Simulation summary

compound & symmetry & functional & volume of the conventional unit cell [Å³] & number of formula units Z & volume per atom [Å³] \\
\hline
Ge3S5Se & Cm, No. 8 & SCAN+rVV10 & 368.7 & 2 & 20.49 \\